Experimentally, As2Se3 (phase not stated) has a smallest direct gap of 2.2 eV (single crystal, optical absorption and photoconduction).
Q: What does HSE give for arsenic(III) selenide (Pnma)?
A: The computed min. direct gap is 1.38 eV.

Task: estimate the SevenNet-0 (machine-learned potential) result for Ga₂AlN₂As (Imm2).
Answer: lowest zone-center optical phonon frequency (negative if imaginary) 96.11 cm^-1